First-principles data

MACE-MPA-0 (machine-learned potential) run on Ti3Co3Ge2Si (P-6) finished: volume of the conventional unit cell (9 atoms) = 121.9 Å³, volume per atom = 13.54 Å³
DFT-r2SCAN run on LaIrBr (P-3m1) finished: cell volume = 180.1 Å³, number of atoms in the cell = 6, volume per atom = 30.01 Å³
DFT-r2SCAN run on 2H-BaCoO3 (P63/mmc) finished: unit cell volume (Z = 2) = 130.4 Å³
MACE-MPA-0 (machine-learned potential) run on Hf2V3Pt (R-3m) finished: conventional cell volume (hexagonal axes) = 296.0 Å³, number of atoms in the cell = 18
DFT-HSE06 run on TaCr7 (I4/mmm) finished: unit cell volume (Z = 2) = 192.0 Å³
r2SCANh run on Sr2DyTaO6 (P21/c) finished: unit cell volume = 280.2 Å³, number of atoms in the cell = 20
DFT-r2SCAN run on Sc2YAl2N5 (R3m) finished: unit-cell volume (hexagonal axes, 30 atoms) = 322.9 Å³
DFT-r2SCAN run on SrMg5Bi4 (P-3m1) finished: volume of the unit cell (Z = 1) = 298.9 Å³, volume per atom = 29.89 Å³